Simulation summary

Task: estimate the DFT-r2SCAN result for Fe$_2$Ga$_3$ [P-3m1].
Answer: volume per atom 15 A^3/atom

Task: estimate the DFT-r2SCAN result for kyanite (Al$_2$SiO$_5$) [P-1].
Answer: main Raman peak position 488 cm⁻¹, percent area of the most intense Raman band 12, absolute Raman efficiency of the dominant peak 5.2 ×10⁻⁹ per cm per sr, total Raman scattering efficiency 43 ×10⁻⁹ per cm per sr and ⟨ε$_∞$⟩ 2.92

Q: What does DFT-r2SCAN give for La4NiSn [P21/m]?
A: The electronic density of states at the Fermi level N(E$_F$) is 0.68 per eV per atom.

Task: estimate the DFT-r2SCAN result for ordered Ba$_{0.5}$Sr$_{0.5}$AgZn [P-3m1].
Answer: CIELAB lightness 85, colour parameter a* -1, CIELAB yellow-blue coordinate b* -1 and CIELAB chroma 1

Q: What does DFT-r2SCAN give for Sr8CuCoFe6O24 [Pm-3m]?
A: The ρ$_{calc}$ is 5.74 g/cm3, the energy relative to competing phases is 14 meV atom⁻¹, the energy of cohesion is 5.14 eV per atom and the total density of states (TDOS) at E$_F$ is 0.25 per eV per atom.

Q: What does PBEsol with spin–orbit coupling give for LaPtAgAl$_2$ [P4/nmm]?
A: The superconducting energy gap is 0.13 meV, the London length λ$_L$ is 61 nm, the ξ is 470 nm, the renormalized Sommerfeld coefficient γ$_0$(1 + λ$_{ep}$) is 11 mJ/(K² mol of formula units), the D(E$_F$) including both spins is 0.61 per eV per atom and the ħω_p is 4.0 eV.

Task: estimate the r2SCAN+rVV10 result for melt-quenched amorphous zinc germanium tungsten indium oxide (Ge/(Zn+Ge+W+In) = 0.3, W/(Zn+Ge+W+In) = 0.2, In/(Zn+Ge+W+In) = 0.06) (remark: a learned potential made the glass).
Answer: ion-clamped dielectric constant 3.54 and static dielectric constant (electronic + ionic) 12.2

Task: estimate the DFT-r2SCAN result for the (101) surface of U4Al7Si5 [I4/mmm] (ending in 2 Al over 2 U).
Answer: E$_{vac}$ − E$_F$ 3.1 eV

Task: estimate the DFT-r2SCAN result for Ca$_3$Au$_4$Bi [R-3m].
Answer: plasma frequency 3.42 eV, rms Fermi velocity ⟨v_F²⟩^(1/2) 5.18 ×10⁵ m/s, product of electrical resistivity ρ and carrier mean free path λ 23.1 ×10⁻¹⁶ Ω m², ω$_p$,min 3.15 eV, largest intraband plasma frequency 3.55 eV and ρλ along the most favorable axis 21.4 ×10⁻¹⁶ Ω m²

Q: What does DFT-r2SCAN give for Zr5Ni2Pt [I4/mcm]?
A: The ε$_2$ at 0.5 eV excluding the intraband (Drude) term is 100, the ε$_2$ at 0.75 eV excluding the intraband (Drude) term is 65, the ε$_2$ at 1 eV excluding the intraband (Drude) term is 56, the ε$_2$ at 1.25 eV excluding the intraband (Drude) term is 41, the ε$_2$ at 1.5 eV excluding the intraband (Drude) term is 30 and the ε$_2$ at 2 eV excluding the intraband (Drude) term is 21.

Task: estimate the DFT-r2SCAN result for BaSn$_2$F$_6$ [C2/c].
Answer: avg. Bader charge (Ba) 1.75 e, avg. Bader charge (Sn) 1.55 e and avg. Bader charge (F) -0.81 e

Q: What does DFT-r2SCAN give for TiMoGa [I4/mmm]?
A: The formation energy is -0.3 eV per atom.